Computed values

We ran DFT (PBE) on Rh in Cmcm and found that its unit cell volume (4 atoms) is 56.36 Å³.
We ran HISS+SOC on trigonal BaMg2N2 in P-3m1 and found that its unit cell volume (5 atoms) is 77.11 Å³.
We ran HISS on orthorhombic La2Sc in Cmcm (remark: doubtful: it relaxed to a cell whose proportions differ from the given one's by over 8%) and found that its unit cell volume is 422.7 Å³, its number of atoms in the cell is 12 and its volume per atom is 35.23 Å³.
When body-centered cubic wolfram is calculated with DFT (r2SCAN), the unit cell volume is 31.42 Å³ and the number of atoms in the cell is 2.
When tetragonal ordered Mg0.5Cd0.5Te in P-4m2 is calculated with hybrid DFT (HSE06), the unit cell volume (4 atoms) is 138.5 Å³.
When La8PdZn2 in C2/m is calculated with DFT (r2SCAN), the unit cell volume is 676.5 Å³, the number of formula units Z is 2 and the volume per atom is 30.75 Å³.
We ran r2SCAN+rVV10 on C12H8Cl2N2Pb in C2/c and found that its unit cell volume (Z = 4) is 1241 Å³.
When hexagonal ordered LaZn1.5Cd0.5 in P-6m2 is calculated with DFT (r2SCAN), the unit cell volume (6 atoms) is 143.4 Å³.
When CsRb2MnO4 in I-4 is calculated with r2SCAN+rVV10, the unit cell volume is 364.4 Å³, the number of atoms in the cell is 16 and the volume per atom is 22.77 Å³.
When cubic AgBi5Se8 in F-43m is calculated with r2SCAN+rVV10, the unit cell volume is 1739 Å³ and the number of formula units Z is 4.
When cubic Ga12PtZr4 in Im-3m is calculated with DFT (r2SCAN), the unit cell volume is 576.6 Å³ and the number of atoms in the cell is 34.
When monoclinic AlAs2Ga2InSb2 in Cm is calculated with r2SCAN+SOC, the unit cell volume is 435.2 Å³, the number of formula units Z is 2 and the volume per atom is 27.20 Å³.
When NiGe3S4 in Pmmm is calculated with DFT (PBEsol), the unit cell volume (8 atoms) is 134.9 Å³.
We ran DFT (PBE) on CuMnCl4 in I-4 and found that its unit cell volume is 367.8 Å³ and its number of formula units Z is 2.
When Ba2Sr2Ga12AlIn3 in I4mm is calculated with DFT (PBEsol), the unit cell volume (40 atoms) is 918.6 Å³.
When La2YTaO7 in Cmmm is calculated with DFT (r2SCAN), the unit cell volume (Z = 2) is 323.9 Å³ and the volume per atom is 14.72 Å³.
We ran r2SCAN+D3(BJ) on monoclinic Se6Ti2Zr in C2/m and found that its unit cell volume is 427.8 Å³, its number of atoms in the cell is 18 and its volume per atom is 23.77 Å³.
When tetragonal Al3Au4Cu4 in I4/mmm is calculated with DFT (r2SCAN), the unit cell volume (22 atoms) is 316.6 Å³.
When GaAlP2 in R3m is calculated with PET-MAD-S 1.6 (machine-learned potential), the unit cell volume (hexagonal axes, 12 atoms) is 244.7 Å³.
When orthorhombic CuS3SrTm in Cmcm is calculated with DFT (r2SCAN), the unit cell volume is 509.3 Å³, the number of formula units Z is 4 and the volume per atom is 21.22 Å³.
When monoclinic AuCsSe2Te in C2/c is calculated with DFT (PBEsol), the unit cell volume is 637.6 Å³ and the number of atoms in the cell is 20.
When tetragonal AgBHg2Te4 in I-4 is calculated with AM05, the unit cell volume (16 atoms) is 464.9 Å³ and the volume per atom is 29.05 Å³.
When In2Si in P21/m is calculated with DFT (r2SCAN), the unit cell volume is 1931 Å³, the number of atoms in the cell is 78 and the volume per atom is 24.76 Å³.
When tetragonal AuCa3Pd2 in P4/mmm is calculated with DFT (r2SCAN), the unit cell volume is 133.0 Å³, the number of formula units Z is 1 and the volume per atom is 22.17 Å³.
When MgSb2As2 in P21/c is calculated with DFT (r2SCAN), the unit cell volume is 272.1 Å³, the number of atoms in the cell is 10 and the volume per atom is 27.21 Å³.
When Rh2P in Fm-3m is calculated with DFT (r2SCAN), the unit cell volume (12 atoms) is 167.0 Å³.
When CoCuAl2 in P4/mmm is calculated with SevenNet-0 (machine-learned potential), the unit cell volume is 50.38 Å³, the number of atoms in the cell is 4 and the volume per atom is 12.59 Å³.
We ran MACE-MPA-0 (machine-learned potential) on monoclinic MgO4Ru in P2/c and found that its unit cell volume (Z = 2) is 134.0 Å³.
We ran DFT (r2SCAN) on rhombohedral Hf2Se2Si in R-3m and found that its unit cell volume (hexagonal axes) is 347.9 Å³, its number of atoms in the cell is 15 and its volume per atom is 23.19 Å³.
We ran DFT (PBEsol) on rhombohedral AsSb2Te in R-3m and found that its unit cell volume (hexagonal axes, 12 atoms) is 322.8 Å³ and its volume per atom is 26.90 Å³.
We ran GFN1-xTB (tight binding) on tetragonal Nb8Re in I4/mmm and found that its unit cell volume is 331.3 Å³ and its number of atoms in the cell is 18.
We ran r2SCAN+U on NiSc2O4 in P21/c and found that its unit cell volume is 309.4 Å³ and its number of formula units Z is 4.